Simulation summary

Cu1 Ga1 Hg2 S4 [I$\bar{4}$2m]; DFT-r2SCAN; cell volume V 353.7 Å³; number of formula units Z 2
Cu1 F4 Sr1 [I4/mcm]; DFT-HSE06; cell volume V 345.1 Å³; number of formula units Z 4
Hf1 K1 La1 O4 [P4/nmm]; DFT-PBEsol; unit cell volume 216.8 Å³; number of formula units Z 2
Pd1 Si3 [I$\bar{4}$m2]; DFT-r2SCAN; unit cell volume 2950 Å³; number of atoms in the cell 160
SnHgSe2 [R3m]; PET-MAD-S 1.6+D3(BJ) (machine-learned potential); volume of the unit cell (hexagonal axes) 358.0 Å³; number of atoms in the cell 12; volume per atom 29.83 Å³
Bi1 N1 Sr4 Te1 [Cmcm]; r²SCAN+rVV10; conventional cell volume 880.0 Å³; number of atoms in the cell 28
titanium(III) nitride (TiN) [P6$_3$/mmc]; DFT-PBEsol; cell volume (8 atoms) 76.79 Å³; volume per atom 9.598 Å³
Ir2 Mg1 Sn2 [P$\bar{3}$m1]; DFT-PBEsol; unit cell volume 93.19 Å³; number of atoms in the cell 5; volume per atom 18.64 Å³
PbZn3Se2Te2 [R3m]; SCAN+rVV10; unit cell volume (hexagonal axes, 24 atoms) 677.3 Å³
MoCl4 [C2/m]; vdW-DF; cell volume V (20 atoms) 508.6 Å³
Heusler TiFe$_2$Al; DFT-PBEsol; volume of the unit cell 190.7 Å³; number of formula units Z 4; volume per atom 11.92 Å³
Mg2 Sb2 Sr1 [P$\bar{3}$m1]; BLYP; unit-cell volume (Z = 1) 160.2 Å³
potassium aluminium tetrafluoride (KAlF$_4$) [Cmcm]; r²SCAN+rVV10; cell volume (Z = 4) 322.3 Å³
CoFe2O4 [Fd-3m]; DFT-PBEsol; cell volume V (56 atoms) 515.2 Å³; volume per atom 9.200 Å³
In3 Pd2 [P$\bar{3}$m1]; HSE03; volume of the conventional unit cell (5 atoms) 100.4 Å³; volume per atom 20.08 Å³
As1 Au1 Zn1 [P$\bar{4}$2m]; DFT-r2SCAN; unit cell volume (Z = 4) 231.9 Å³